Simulation summary

Crystal & Space group & Functional & Result \\
\hline
monoclinic FeZr2S4 & Cm, No. 8 & r2SCAN and PBEsol+U & longitudinal piezoelectric e constant maximised over direction 0.80 C m⁻²; maximum longitudinal piezoelectric strain coefficient 7.4 pC/N; max. piezo charge constant d (shear mode) 14.2 pC/N; magnitude of the hydrostatic piezoelectric coefficient dh 2.8 pC/N; largest longitudinal open-circuit electric field per unit uniaxial stress 22.4 mV m/N; maximum k_t² 1.2 % \\
triclinic (NH4)2Mo4O13 & - & r2SCAN+rVV10 shifted to the HSE06 gap & energy at which direct absorption first reaches 1 per micrometre 4.65 eV; calculated excess of the optical onset over the energy gap 0.05 eV; energy at which direct absorption first reaches 10 per micrometre 4.92 eV; direct-transition absorption coefficient α(589 nm) 0.00 per μm; ideal solar cell efficiency for a 0.5 μm thick absorber with direct absorption only 0.0 % \\